Within r²SCAN, Ba3Ca2 (Cmcm) (remark: metallic, and in good metals electrons carry most of the heat) is found to have a bulk over shear modulus of 1.49, a longitudinal sound speed of 2.66 km/s, a transverse sound speed of 1.58 km/s, a mean sound speed of 1.75 km/s, a Debye temperature of 136 K and a minimum lattice thermal conductivity of 0.22 W/(m K).
Sc$_{6}$CO$_{5}$ (C2/m) was studied in r²SCAN (remark: metallic, and in good metals electrons carry most of the heat), where its bulk over shear modulus equals 1.45, its longitudinal sound speed equals 8.92 km/s, its transverse sound speed equals 5.34 km/s, its mean sound speed equals 5.91 km/s, its Debye temperature equals 785 K and its minimum lattice thermal conductivity equals 2.2 W/(m K).
Within r²SCAN, YbPtZn (Pnma) (remark: metallic, and in good metals electrons carry most of the heat) is found to have a bulk over shear modulus of 3.13, a longitudinal sound speed of 3.38 km/s, a transverse sound speed of 1.60 km/s, a mean sound speed of 1.80 km/s, a Debye temperature of 201 K and a minimum lattice thermal conductivity of 0.51 W/(m K).
Within r2SCAN+rVV10, Bi$_{2}$O$_{2}$(TeO$_{3}$) (Aem2) is found to have a bulk over shear modulus of 1.77, a longitudinal sound speed of 3.46 km/s, a transverse sound speed of 1.96 km/s, a mean sound speed of 2.18 km/s, a Debye temperature of 256 K and a minimum lattice thermal conductivity of 0.64 W/(m K).
Within r²SCAN, LaCoRuP$_{2}$ (I$\bar{4}$m2) (remark: metallic, and in good metals electrons carry most of the heat) is found to have a bulk over shear modulus of 1.97, a longitudinal sound speed of 5.60 km/s, a transverse sound speed of 3.08 km/s, a mean sound speed of 3.43 km/s, a Debye temperature of 398 K and a minimum lattice thermal conductivity of 0.99 W/(m K).
Cd$_{3}$SiO$_{5}$ (P4/nmm) was studied in r²SCAN, where its bulk over shear modulus equals 3.13, its longitudinal sound speed equals 5.60 km/s, its transverse sound speed equals 2.65 km/s, its mean sound speed equals 2.99 km/s, its Debye temperature equals 379 K and its minimum lattice thermal conductivity equals 1.1 W/(m K).
Rh5Zn2Sn (I4/mmm) was studied in r²SCAN (remark: metallic, and in good metals electrons carry most of the heat), where its bulk over shear modulus equals 2.55, its longitudinal sound speed equals 5.33 km/s, its transverse sound speed equals 2.70 km/s, its mean sound speed equals 3.03 km/s, its Debye temperature equals 373 K and its minimum lattice thermal conductivity equals 1.0 W/(m K).
Within r²SCAN, CaAg$_{4}$Sb$_{2}$ (R$\bar{3}$m) (remark: metallic, and in good metals electrons carry most of the heat) is found to have a bulk over shear modulus of 4.04, a longitudinal sound speed of 3.23 km/s, a transverse sound speed of 1.39 km/s, a mean sound speed of 1.57 km/s, a Debye temperature of 166 K and a minimum lattice thermal conductivity of 0.42 W/(m K).